MACE-MPA-0 (machine-learned potential) predicts that RuCoCuAl (space group P4mm) has a cell volume of 49.99 Å³ and a number of atoms in the cell of 4.
r²SCAN+U predicts that orthorhombic Li2FeRhO4 (space group Imma) has a volume of the conventional unit cell (Z = 4) of 295.4 Å³ and a volume per atom of 9.230 Å³.
HISS gives delafossite AgScO2 a volume of the conventional unit cell (hexagonal axes, Z = 3) of 165.1 Å³.
r²SCAN+U predicts that monoclinic CaV2O4 (space group P21/c) has a cell volume (Z = 4) of 296.5 Å³.